| Compound | Symmetry | Case | Theory | Remark | Result |
|---|---|---|---|---|---|
| cubic CaTiO₃ | - | (100) surface plane, top layer TiO₂, then CaO, from the bulk band edges | HSE06 | - | E_vac − E_VBM 6.5 eV |
| NbW₂ | Fmmm, no. 69 | - | Eliashberg theory (on r²SCAN's linear response, with PBEsol's spin-orbit correction) | - | linear specific heat coefficient γ_el (r2SCAN, incl. any SOC correction) 3.61 mJ/(mol K²); anisotropic Eliashberg T_c (r2SCAN, with any spin-orbit correction) 0.0 K; electron-phonon coupling constant 0.21; superconducting transition temperature from isotropic Eliashberg theory 0.0 K; λ⟨ω²⟩ (r2SCAN, with any SOC correction) 106 meV²; logarithmic moment ω_log of the Eliashberg spectral function at the r2SCAN level, after any spin-orbit correction 19.9 meV |
| Cs6RuF12 | R-3 | - | HSE06 | - | calculated spin-resolved band gap (one channel) 4.91 eV |
| Ca₂InAlS₅ | Cmc2₁, no. 36 | - | r²SCAN | - | Fröhlich coupling constant α for electrons 2.28; binding energy of the electron polaron 80 meV; m*_pol (electron) 1.3 m_0; Fröhlich coupling constant α for holes 3.33; polaronic binding energy of a hole 120 meV; effective LO phonon energy ħω_LO 34 meV |
| TlMgTeI | P3m1, no. 156 | - | r²SCAN shifted to the HSE06 gap+SOC | - | index of refraction at 589 nm for light polarized perpendicular to the c-axis 2.70; n (E ∥ c, λ = 589 nm) 2.83 |
| CsZnSF | Cmcm | - | HSE06 | - | magnetization M 0.0 μB per atom |
| Ba₃Si₆O₉N₄ | P3, no. 143 | - | r²SCAN | - | elastic constant C11 209 GPa; elastic constant C12 62.0 GPa; elastic constant C13 51.0 GPa; elastic constant C33 124 GPa; elastic constant C44 51.4 GPa; elastic constant C14 8.3 GPa |
| Ti₄V₅ | I4/mmm, no. 139 | - | GGA-PBEsol | - | formation energy 0.2 eV per atom |
| PdTl | P6₃/mmc, no. 194 | (11-20) surface plane | r²SCAN | - | work function Φ 3.8 eV |
| Na₂Ge₂Se₅ | P2₁/c, no. 14 | - | r²SCAN+rVV10 | - | conduction-band effective mass 0.34 m_0 |
| Cs₂ScAlTe₄ | C2, no. 5 | +3% biaxial strain in the (001) plane | MACE-MPA-0 (machine-learned potential) | - | V/N 47 Å³/atom |
| CaPtBi₂ | P4/nmm, no. 129 | - | r²SCAN+rVV10 | - | electronic density of states N(E_F) with SO coupling 0.47 per eV per atom |
| Cu₃NbTe₃Se | R3m, no. 160 | electron transport | HSE06+SOC | - | Seebeck coefficient S at T = 900 K and doping concentration 1e+18 cm⁻³ -732 μV/K; Seebeck coefficient S at T = 900 K and doping concentration 1e+19 cm⁻³ -535 μV/K; Seebeck coefficient S at T = 900 K and doping concentration 1e+20 cm⁻³ -338 μV/K; Seebeck coefficient S at T = 900 K and doping concentration 1e+21 cm⁻³ -150 μV/K |
| URhIn5 | P4/mmm | - | r²SCAN | - | average Bader charge of U 1.19 e; average Bader charge of Rh -0.98 e; average Bader charge of In -0.04 e |
| MgCoF₅ | Immm, no. 71 | - | HSE06 | - | largest sphere-integrated Co moment magnitude 3.19 μB; largest sphere-integrated F moment magnitude 0.12 μB |
| amorphous Al2SiO5 | - | O vacancy, mean over sites, Fermi level at the valence band's top, against O2 molecules | r²SCAN | the same calculation in HSE06 failed its lab check; a learned potential made the glass | formation energy of the defect with charge +2 0.53 eV; formation energy of the defect with charge +1 3.75 eV; formation energy of the defect with charge 0 5.58 eV; formation energy of the defect with charge -1 10.09 eV; formation energy of the defect with charge -2 14.51 eV |
| Tl2TiI4Br2 | C2/m | - | r²SCAN+rVV10 | - | hole mass along the b-axis 0.51 m_0; m_h* (∥ c) 0.80 m_0; hole effective mass perpendicular to the bc plane 11 m_0 |
| Si₀.₃₃₃₃O₀.₆₆₆₇ glass | - | Tl_Si center, mean over sites | HSE06 | this method missed its lab check; a learned potential made the glass; HSE06 spreads holes too much in silica; often inside a band | E_t − E_V, vertical transition -1 → -2 8.10 eV; vertical trap depth below the conduction band edge for q = -1 → -2 -0.61 eV |
| Y₂GeS | I4₁/amd, no. 141 | - | r²SCAN | - | mean Y Bader volume 15.8 Å3; mean Ge Bader volume 33.9 Å3; mean S Bader volume 28.6 Å3 |
| MnZrTe₃ | P2₁/m, no. 11 | - | r²SCAN+rVV10 | - | phonon free energy at 50 K 22 meV/atom; phonon free energy at 100 K 16 meV/atom; phonon free energy at 200 K -9 meV/atom; phonon free energy at 298 K -46 meV/atom; phonon free energy at 600 K -203 meV/atom; phonon free energy at 1000 K -471 meV/atom |
| SrHg₃Ti₄O₁₂ | R-3, no. 148 | - | r²SCAN | - | V/N 12 Å³/atom |
| NaTlN | C2/m, no. 12 | - | r²SCAN | - | free-carrier plasma frequency 4.02 eV; rms Fermi velocity ⟨v_F²⟩^(1/2) 6.59 ×10⁵ m/s; ρ_0λ product 22.5 ×10⁻¹⁶ Ω m²; min. plasma freq. 2.41 eV; ω_p,max 4.64 eV; resistivity scaling figure of merit ρλ for the best axis 18.4 ×10⁻¹⁶ Ω m² |
| SmFe₂C₂ | I4/mmm, no. 139 | - | r²SCAN | doubtful: the cells may be in different spin or electronic states, so their differences needn't come from the stated change | density of states within about 0.2 eV of the Fermi energy 1.002 states/eV per atom; near-E_F spin polarization 69.99 % |
| Ga₆PAs₅ | Cm, no. 8 | -1% biaxial strain in the (010) plane | GFN1-xTB (tight binding) | - | V/N 23 Å³/atom |